At the r2SCAN level, Mg2AgAu3Cd10 in Cm shows an average nearest-neighbor distance at the 12-coordinate Cd site of 3.074 angstrom.